Q: What does HSE06 give for intermetallic SrYSn4 (I-4m2)?
A: The volume of the unit cell is 366.5 Å³ and the number of atoms in the cell is 12.

Task: estimate the HSE06+D3(BJ) result for 3R-MoSe2.
Answer: unit cell volume (hexagonal axes, Z = 3) 169.3 Å³

Task: estimate the PBEsol result for AlVO4 (aluminum vanadium oxide) (Cmcm).
Answer: unit cell volume (Z = 4) 259.2 Å³ and volume per atom 10.80 Å³

Task: estimate the r²SCAN result for B2 YAu (Pm-3m).
Answer: unit cell volume 46.08 Å³ and number of atoms in the cell 2

Task: estimate the MACE-MPA-0 (machine-learned potential) result for Ge4 Si1 (C2/m).
Answer: volume of the conventional unit cell 453.0 Å³, number of atoms in the cell 20 and volume per atom 22.65 Å³

Task: estimate the PBEsol result for Zn5HgS6 (zinc mercury sulfide) (P3m1).
Answer: volume of the conventional unit cell 241.7 Å³ and number of formula units Z 1

Task: estimate the r²SCAN result for intermetallic NaBaCu (P-3m1).
Answer: volume of the conventional unit cell 232.3 Å³ and number of formula units Z 2

Task: estimate the PET-OMat-S (machine-learned potential) result for LuAlSi (Cmcm).
Answer: unit cell volume 224.8 Å³ and number of formula units Z 4